First-principles data

ZrSnS4 (P-4m2) was studied in r2SCAN, where its unit cell volume (Z = 4) equals 571.1 Å³ and its volume per atom equals 23.79 Å³.
zinc germanium dinitride (ZnGeN2) (R3m) was studied in RPBE+U, where its unit cell volume (hexagonal axes) equals 143.2 Å³ and its number of atoms in the cell equals 12.
Ga4Bi3As (P-43m) was studied in r2SCAN+rVV10, where its unit cell volume (8 atoms) equals 232.5 Å³.
Ti4SnS7Se3 (P3m1) was studied in r2SCAN+D3(BJ), where its unit cell volume (Z = 1) equals 311.4 Å³.